Within a fit to the RPA's screening (on r2SCAN's bands), LaMoN3 (C2/c, #15) is found to have an inverse range of the screening of 1.34 Å⁻¹.